{"formula": "RbFeO6Cl", "sg": "P312", "xc": "PBE0", "magnetic moment per atom [Bohr magnetons per atom]": 0.22}
{"formula": "KLiHgS2", "sg": "I-4m2", "xc": "r2SCAN", "3p orbital population per K atom (occupied states)": 6.0, "occupied K 3p band centre relative to the VBM [eV]": -13.58, "5d orbital population per Hg atom (occupied states)": 9.9, "occupied Hg 5d band centre relative to the VBM [eV]": -6.49, "3p orbital population per S atom (occupied states)": 5.2, "occupied S 3p band centre relative to the VBM [eV]": -1.78}
{"formula": "amorphous Al61Sr25Ti14 oxide", "xc": "r2SCAN+rVV10", "remark": "a learned potential made the glass; this method failed its lab check; its conductivities tend to be low", "vibrational thermal conductivity at 600 K in the Allen–Feldman model [W/mK]": 1.12}
{"formula": "Mg4Ag2In5", "sg": "P2/m", "xc": "r2SCAN", "average Bader charge of Mg [e]": 1.52, "average Bader charge of Ag [e]": -1.33, "average Bader charge of In [e]": -0.69}
{"formula": "La2AlSi3", "sg": "Imm2", "xc": "r2SCAN", "Bader volume averaged over La sites [Å^3]": 22.9, "Bader volume averaged over Al sites [Å^3]": 13.8, "Bader volume averaged over Si sites [Å^3]": 24.9}
{"formula": "RbBiF6", "sg": "R-3", "xc": "r2SCAN", "√⟨u_c²⟩ of Rb at 298 K [angstrom]": 0.169, "Rb RMS displacement ⊥ c at 298 K [angstrom]": 0.160, "√⟨u_c²⟩ of Bi at 298 K [angstrom]": 0.146, "Bi RMS displacement ⊥ c at 298 K [angstrom]": 0.127, "√⟨u_c²⟩ of F at 298 K [angstrom]": 0.202, "F RMS displacement ⊥ c at 298 K [angstrom]": 0.173}
{"formula": "La2Pd3Sn2", "sg": "C2/m", "xc": "r2SCAN", "electronic DOS at the Fermi energy [per eV per atom]": 0.39}
{"formula": "In2MoO6", "sg": "P42/mnm", "case": "interstitial oxygen (O_i)", "xc": "r2SCAN with HSE06 band edges", "remark": "further charges may be stable", "trap level E_t − E_v (2−/0) [eV]": 2.06, "trap depth E_c − E_t (2−/0) [eV]": 0.25}